BaFe2P2 (001) (space group I4/mmm), terminated by half a plane of Ba over P by r²SCAN -> surface energy σ 0.76 J/m²
TaCu5 (110) (space group P4/mmm), slab thickness = 3.8 Å by PET-OMat-S (machine-learned potential) -> surface energy σ 1.73 J/m²
GeO2 (110) (space group Fdd2) by r²SCAN -> surface energy σ 0.98 J/m²
L10 CoNi (101) by r²SCAN -> surface energy σ 2.28 J/m²